Mn3(AsO4)2 in P21/c, monoclinic, at T = 300 K by r2SCAN+U -> lattice thermal conductivity within one 100 nm grain (a) 1.3 W/(m K), lattice thermal conductivity within one 100 nm grain (b) 1.4 W/(m K), lattice thermal conductivity within one 100 nm grain (c) 1.0 W/(m K)
ThAu2Al2 in P4/nmm by r2SCAN -> mean Bader basin volume (Th) 23.4 Å³, mean Bader basin volume (Au) 30.4 Å³, mean Bader basin volume (Al) 8.2 Å³
Na2PdBr5 in Cmcm, orthorhombic by r2SCAN+rVV10 -> wavelength (dip in reflectance) 410 nm, reflectance (dip in reflectance) 8 %
Ca11Al14O32 in C2, F on O's site, site 4c at 0.22 0.3 0.63, in the growth that favours it most by r2SCAN with HSE06 band edges -> formation energy with Fermi level in mid gap -1.14 eV
TiNbAl2 in Fm-3m, cubic by PBEsol (remark: doubtful: the cell is unstable against strain in DFT) -> elastic constant C11 30.27 GPa, elastic constant C12 186.9 GPa, elastic constant C44 51.70 GPa
Be15CrO16 in P-4m2, tetragonal by r2SCAN+U -> calculated band gap 1.9 eV
SrPt2S4 in P21/m, (010) surface, ending in half a plane of PtS2 over SrPtS2, PtS2 and SrPtS2, from the bulk band edges by r2SCAN -> surface ionization energy 5.9 eV
Y3Mg2Zr2 in Cmmm, orthorhombic by r2SCAN -> energy of formation 0.0 eV per atom
YAg/Ge (100) by r2SCAN -> interface energy -1.32 J/m²
EuPtSb in Pnma, orthorhombic by r2SCAN -> log moment slope with log volume 0.04, hydrostatic bulk modulus 89.1 GPa
Mn2Ni5Ge in Pbam, orthorhombic, neutral vacant Ni site (site 2 of 3), 32-atom host supercell by r2SCAN -> density of states within about 0.4 eV of the Fermi level 0.435 states/eV per atom, spin polarisation near the Fermi level -11.00 %, net spin moment of the cell 40.57 μB, largest spin moment on one atom 3.846 μB
Mg2Zn2As3 in C2/m, monoclinic by r2SCAN + spin-orbit coupling -> valence spin splitting 0.00 meV, valence spin splitting coefficient α 0.00 eV Å, conduction spin splitting 0.00 meV, conduction spin splitting coefficient α 0.00 eV Å